Calculated properties

formula; space group; method; largest Brillouin figure n⁷p²/ρv [10⁻⁹ m² s/kg]; change of the mean refractive index with pressure [10⁻³ per GPa]; largest stress-optic coefficient [per TPa]; largest acousto-optic figure of merit for longitudinal sound [10⁻¹⁵ s³/kg]
B8 BaO; -; r2SCAN+rVV10; 116.7; 5.26; 14.8; 3.03
BaAg2SiS4; I222, orthorhombic; r2SCAN+rVV10; 922; 19.55; 50.19; 64.58
Tl2PO3; Pbca, orthorhombic; r2SCAN+rVV10; 1188; 42.11; 23.46; 105.65
KP8; P2/c, monoclinic; r2SCAN+rVV10; 9534.8; 134.42; 155.26; 550.1
SrZnAsF; P4/nmm, tetragonal; r2SCAN+rVV10; 111; -2.80; 29.1; 20.77
MgSi2B12; Pnma, orthorhombic; r2SCAN+rVV10; 265; 0.04; 5.88; 1.27
NaLi3Zn2I8; R-3m, rhombohedral; r2SCAN+rVV10; 405.2; 27.56; 25.5; 25.8